r2SCAN+rVV10 gives tetragonal Cl5ORb2Ta (I4mm, No. 107) a field gradient Vzz (Rb) of -2.20 ×10²¹ V/m², a field gradient's asymmetry (Rb) of 0.63, a quadrupole coupling size (Rb) of 7.09 MHz, a highest NQR line (Rb) of 3.77 MHz, a field gradient Vzz (Ta) of -35.3 ×10²¹ V/m² and a field gradient's asymmetry (Ta) of 0.00. r2SCAN+rVV10 gives orthorhombic Ba2MnTe5Zr (Cmc2_1, No. 36) a field gradient Vzz (Mn) of 3.29 ×10²¹ V/m², a field gradient's asymmetry (Mn) of 0.52, a quadrupole coupling size (Mn) of 26.3 MHz, a highest NQR line (Mn) of 7.52 MHz, a field gradient Vzz (Zr) of -6.79 ×10²¹ V/m² and a field gradient's asymmetry (Zr) of 0.13.